{"compound": "RbLiPu2Br8", "space_group": "P2/m", "method": "r²SCAN+rVV10", "energy above the convex hull [meV per atom]": 88, "atomisation energy per atom [eV per atom]": 3.65, "density ρ [g cm⁻³]": 4.88, "formation energy with SOC [eV per atom]": -1.824}
{"compound": "chromium carbodiimide", "space_group": "R3̄c, rhombohedral", "method": "DFT (r2SCAN)", "average linear coefficient of thermal expansion (CTE) at 1300 K [ppm/K]": 6.5}
{"compound": "monoclinic hafnium dioxide", "space_group": "P2₁/c, monoclinic", "system": "vacancy-Zr pair (V_Hf–Zr_Hf)", "method": "hybrid DFT (HSE06)", "remark": "Zr_Hf–v_Hf(-4) may not be converged; v_Hf(-4) may not be converged", "binding energy of the complex (isolated defects minus complex) for (Zr_Hf–V_Hf)⁴⁻ formed from Zr_Hf⁰ + V_Hf⁴⁻ [eV]": 0.09}
{"compound": "CoNi", "space_group": "Pmma, orthorhombic", "method": "DFT (r2SCAN)", "formation enthalpy [eV per atom]": -0.02}
{"compound": "SrCaMnF6", "space_group": "P312", "method": "r²SCAN+U", "NN Mn–F separation [Å]": 2.14, "NN Ca–F separation [Å]": 2.29, "NN Sr–F separation [Å]": 2.40}
{"compound": "LaY₂In₃Te₆", "space_group": "C2/m, monoclinic", "method": "r²SCAN+rVV10", "B0 [GPa]": 33}
{"compound": "Hf2N", "space_group": "P-3m1", "system": "neutral Hf vacancy, Hf-rich", "method": "DFT (r2SCAN)", "formation energy E_f [eV]": 4.00}
{"compound": "CdGa₄P₄S", "space_group": "R3m, rhombohedral", "system": "at a temperature of 600 K", "method": "DFT (r2SCAN)", "lattice thermal conductivity κL of an individual 100 nm crystallite along the a axis [W m⁻¹ K⁻¹]": 7.6, "b-axis lattice thermal conductivity of a single 100 nm grain [W m⁻¹ K⁻¹]": 7.6, "c-axis lattice thermal conductivity of a single 100 nm grain [W m⁻¹ K⁻¹]": 1.9}
{"compound": "K₂PO₄", "space_group": "P2₁/c, monoclinic", "method": "DFT (r2SCAN)", "Vzz(P) [×10²¹ V/m²]": 7.54, "EFG asymmetry (P)": 0.08}
{"compound": "CsSnGaF₆", "space_group": "P1, triclinic", "system": "uniaxial strain ∥ [001]: -3.6%, transverse dimensions constant", "method": "DFT (r2SCAN)", "remark": "doubtful", "lowest q = 0 optical phonon frequency ν_opt (minus sign if imaginary) [cm⁻¹]": 29.27}
{"compound": "LiMoOsAl", "space_group": "F4̄3m, cubic", "system": "(001) in-plane biaxial strain of -1.2%", "method": "DFT (r2SCAN)", "lowest q = 0 optical phonon frequency ν_opt (minus sign if imaginary) [cm⁻¹]": 185.6}
{"compound": "CaTi₂O₅", "space_group": "Cmcm, orthorhombic", "method": "DFT (r2SCAN)", "hole effective mass along the a axis [m_e]": 0.91, "hole eff. mass (c direction) [m_e]": 3.0, "hole effective mass along the b axis [m_e]": 17}
{"compound": "BaNb4O6", "space_group": "P4/mmm", "method": "DFT (r2SCAN)", "plasma frequency ωp [eV]": 3.3, "rms Fermi velocity [×10⁶ m/s]": 0.52, "logarithmic average phonon frequency ω_log [meV]": 30, "Allen–Dynes root-mean-square phonon frequency ω2 [meV]": 37, "product λ⟨ω²⟩ of electron-phonon coupling strength and mean-square phonon energy [meV²]": 350, "phonon energy at which the cumulative electron-phonon coupling λ(ω) reaches half its total [meV]": 29}
{"compound": "CuHg₂BS₄", "space_group": "I4̄, tetragonal", "method": "PET-OMat-S (machine-learned potential)", "elastic constant C44 [GPa]": 37.61, "VRH Poisson's ratio": 0.331, "polycrystalline longitudinal elastic wave velocity vl [km s⁻¹]": 4.058, "aggregate shear-wave velocity VS [km s⁻¹]": 2.041, "θD^el [K]": 252.4}
{"compound": "LaPdPtGe₂", "space_group": "I4̄m2, tetragonal", "system": "keeping the CaPdPtGe₂ lattice", "method": "DFT (PBEsol)", "density of states within about 0.2 eV of the Fermi energy [states/eV per atom]": 0.649, "arithmetic mean of the Voigt and Reuss shear moduli [GPa]": 39.83, "modulus of elasticity (Hill average) [GPa]": 109.1, "elastic constant C11 [GPa]": 197.8, "elastic constant C12 [GPa]": 81.24, "elastic constant C13 [GPa]": 126.5}
{"compound": "Ni₂Te", "space_group": "Cmcm, orthorhombic", "system": "(010) in-plane biaxial strain of +0.5%", "method": "rVV10", "lowest q = 0 optical phonon frequency ν_opt (minus sign if imaginary) [cm⁻¹]": 73.65}